{"compound": "Ga2TaNbO8", "space_group": "P2", "method": "HSEsol+SOC", "conventional cell volume [Å³]": 124.1, "number of formula units Z": 1}